DFT results

Formula  Symmetry  System  measured  Functional  Calculated energy gap [eV]
Pb4Sn2S2Te3Se  Cm  -  -  HSE06 hybrid DFT  0.81
sodium lithium fluoride (NaLiF₂)  R-3m  -  -  HSE06 hybrid DFT  9.60
CsRbZn2P2  P-3m1  -  -  HSE06 hybrid DFT  1.27
intermetallic PtRh₅Al₆  Cmmm  -  -  HSE06 hybrid DFT  0.00
Ag₃Sn₃Ge₂P₆  I-43m  -  -  HSE06 hybrid DFT  1.38
tantalum sulfide (TaS₃)  C2/m  -  TaS3 (orthorhombic, C2221): band gap 0.11 eV (charge-density-wave (Peierls) gap 2Δ, below the Peierls transition, magnetic susceptibility vs temperature)  HSE06 hybrid DFT  0.00
intermetallic Nb₂Zn  I4/mcm  -  -  r2SCAN+D3(BJ)-ATM  0.00
calcium uranium nitride (Ca₄UN₄)  C2/m  -  -  r2SCAN meta-GGA  0.39
calcium magnesium molybdenum oxide (Ca₂MgMoO₆)  P2₁/c  -  -  DD-r2SCANH with spin-orbit coupling  4.69
calcium magnesium vanadium iodide (CaMgVI₆)  P312  +2% (0001) biaxial strain  -  HSE06+D3  3.95
RbV2O6H  C2/c  -  -  r2SCAN meta-GGA  3.53
C11H20N2O2  Pc  -  -  HSE06 hybrid DFT  6.02